Na substituting for Sr in rock-salt SrTe in Fm3̄m was studied in r2SCAN+rVV10 with HSE06 band edges (remark: further charges may be stable), where its charge-state transition level (0/−) referenced to the VBM equals 0.22 eV and its charge-state transition level (0/−) under the CBM equals 2.23 eV.
Cr₃Ir₂Au₂ in P4/mmm was studied in r2SCAN, where its computed energy band gap equals 0.00 eV.
Ca₃Sc₂(SeO₃)₆ in R3̄c was studied in r2SCAN, where its mean net atomic charge of Ca from Bader analysis equals 1.68 e, its mean net atomic charge of Sc from Bader analysis equals 2.15 e, its mean net atomic charge of Se from Bader analysis equals 2.05 e and its mean net atomic charge of O from Bader analysis equals -1.20 e.
MgGeAs2 in I-42d (at 1 GPa) was studied in HSE06, where its computed direct band gap equals 1.645 eV and its direction-averaged hole mass m_h (harmonic mean) equals 0.209 m₀.
Zn5S3Se2 in Cm was studied in r2SCAN, where its mean distance between the zinc site and the 4 closest atoms equals 2.381 Å.
CrMnRuSb in F-43m was studied in r2SCAN, where its ε″ (interband, 3 eV) equals 16 and its ε″ (interband, 5 eV) equals 8.9.
Na₂AgPtO₄ in P2/m was studied in r2SCAN shifted to the HSE06 gap, where its computed absorption onset energy minus bandgap equals 0.17 eV, its direct absorption edge (α = 10 μm⁻¹) equals 1.97 eV and its η_max of an ideal 0.5 μm thick solar cell (direct transitions only) equals 22.9 %.
RbSc₅Te₈ in C2/m was studied in HSE06, where its computed E_g^dir equals 1.17 eV.